According to HSE06, Ag2CuSbS4 (I-42m) has a volume of the unit cell of 364.5 Å³, a number of formula units Z of 2 and a volume per atom of 22.78 Å³.

According to r2SCAN, MnCo2Ga5 (P42/m) has a unit cell volume of 242.2 Å³ and a number of formula units Z of 2.

According to r²SCAN+U+rVV10, Fe(NO3)F (Pna21) has a cell volume V (24 atoms) of 310.6 Å³.

At the r²SCAN+rVV10 level, Ba2AgAs (R-3m) shows a unit cell volume (hexagonal axes, Z = 3) of 468.0 Å³.

At the r2SCAN level, Cs2HfF6 (Fm-3m) shows a cell volume V of 774.7 Å³, a number of formula units Z of 4 and a volume per atom of 21.52 Å³.

According to r2SCAN, CsHgGaSe3 (C2/c) has a cell volume (96 atoms) of 3036 Å³.

According to r2SCAN, YHf3N5 (R3) has a unit cell volume (hexagonal axes) of 966.3 Å³ and a number of atoms in the cell of 81.

According to PBEsol, SrAuCuGe2 (I-4m2) has a unit cell volume (10 atoms) of 196.3 Å³.